ordered MgSe0.6S0.4 in R-3m, rhombohedral; r²SCAN+rVV10; formation energy -1.55 eV per atom
TiRh6Ga in P4/mmm, tetragonal; PBEsol; formation energy -0.48 eV per atom
Mn2Fe3Al3 in Pmmm, orthorhombic; PBEsol (remark: doubtful: it relaxed to a cell whose proportions differ from the given one's by over 8%); formation energy -0.20 eV per atom
Sc4As3S in Cmmm, orthorhombic; r2SCAN; formation energy -1.75 eV per atom